Computed values

1. cubic aluminum nitride in F-43m, (110) facet, 6.2 Å film: PBEsol (remark: doubtful: it includes the strain energy of another functional's geometry) γ_surf 2.37 J/m^2
2. Co3Al2VO8 in R-3m: PBE+U net magnetic moment μ 0.71 μB per atom